First-principles data

Compound & Space group & System & Theory & Remark & Result \\
\hline
Bi3AsS6 & Cmc21 & - & r2SCAN and r2SCAN+rVV10 & signs depend on the cell's orientation & electrons' part of the Pockels coefficient (r33) 3.66 pm/V; electrons' part of the Pockels coefficient (r13) -1.71 pm/V; electrons' part of the Pockels coefficient (r42) 0.45 pm/V; electrons' part of the Pockels coefficient (r51) -1.52 pm/V; electrons' part of the Pockels coefficient (r23) 0.50 pm/V \\
trigonal Ag2P2Sn & P-3m1 & - & HSE06 & - & density of states within about 0.2 eV of the Fermi level 0.254 states/eV per atom \\
monoclinic F3HHg & P2_1/c & - & r2SCAN + spin-orbit coupling & - & valence spin splitting 0.00 meV; valence spin splitting coefficient α 0.00 eV Å; conduction spin splitting 0.00 meV; conduction spin splitting coefficient α 0.00 eV Å \\
tetragonal Ca2NNiPd & P4/mmm & - & r²SCAN & - & elastic constant (C11) 141 GPa; elastic constant (C12) 36.1 GPa; elastic constant (C13) 44.2 GPa; elastic constant (C33) 295 GPa; elastic constant (C44) 30.8 GPa; elastic constant (C66) 39.1 GPa \\
orthorhombic FeLaN4Zr2 & Cmcm & - & r²SCAN & - & field gradient Vzz (Zr) -2.91 ×10²¹ V/m²; field gradient's asymmetry (Zr) 0.81; quadrupole coupling size (Zr) 12.4 MHz; highest NQR line (Zr) 3.38 MHz \\
Cs2CuVS4 & Fddd & - & r2SCAN+rVV10 & - & elastic constant (C44) 2.2 GPa; elastic constant (C55) 1.8 GPa; elastic constant (C66) 22.0 GPa \\
tetragonal Co3Fe & P4/nmm & - & r2SCAN + spin-orbit coupling & - & magnetic anisotropy energy -0.029 meV per magnetic atom; spin magnetisation 2.22 T \\
Ba0.65Sr0.35MoO4 & I4_1/a & random alloy & r²SCAN & - & mixing energy 6.0 meV/atom; interaction parameter 0.157 eV per shared site; density 4.84 g/cm³; volume above Vegard's law 0.0 % \\
monoclinic HgMgSe4Sn2 & P2/m & - & r²SCAN & - & volume 25 Å³ per atom \\
CsRbMgCdSb2 & Pmm2 & 1 + 1 superlattice & EV93 & - & hole mass (harmonic mean over directions) 0.444 m_e \\
orthorhombic CeN3Np & Pnma & - & r²SCAN & - & electrons per atom (filled shells, Np 5f) 3.8; band centre from the Fermi level (filled shells, Np 5f) -2.25 eV; electrons per atom (filled shells, N 2p) 3.7; band centre from the Fermi level (filled shells, N 2p) -3.28 eV \\
rhombohedral Pb3SeSnTe3 & R3m & - & HSE06 & - & calculated band gap 0.7 eV \\
monoclinic magnesium dimolybdate & P2_1/c & Mg-site Li & r2SCAN, against HSE06's band edges & - & defect's acceptor level, above the valence-band top 1.55 eV; defect's deepest level, from the nearer band edge 1.55 eV \\
rhombohedral BeS3TeZn3 & R3m & - & HSE06 & - & lowest optical phonon at the zone centre (negative if imaginary) 81.06 cm⁻¹ \\
R-3c AlF3(10-14) on an I-42d CuInSe2(110) substrate & - & - & r2SCAN+rVV10 with HSE06 band edges & - & valence offset (film less substrate) -6.91 eV; conduction offset (film less substrate) 3.09 eV \\
P41212 SiO2(001) on R-3c AlF3(01-12) & - & - & r2SCAN+rVV10 & - & shortest distance across 1.67 Å; interface dipole -0.72 eV \\